Calculated properties

Q: What does r2SCAN meta-GGA give for Ti4Pt5Al (P4/mmm)?
A: The absorption cross section per particle volume (C_abs/V) for a small sphere immersed in water, 400 to 700 nm is 15 μm²/μm³ and the absorption cross section per particle volume (C_abs/V) for a small sphere immersed in water, 700 to 1350 nm is 5.1 μm²/μm³.

Task: estimate the r2SCAN meta-GGA result for ZnAg4Mg3 (I4/mmm, tetragonal).
Answer: absorption cross section per particle volume (C_abs/V) for a small sphere immersed in water, 400 to 700 nm 15 μm²/μm³ and absorption cross section per particle volume (C_abs/V) for a small sphere immersed in water, 700 to 1350 nm 2.1 μm²/μm³